compound  symmetry  functional  energy above the convex hull [meV atom⁻¹]  cohesive energy [eV per atom]  mass density [g/cm^3]  ΔE$_{f}$ with SOC [eV per atom]
CsTaWO6  Imma  r2SCAN  7  6.46  7.03  -2.718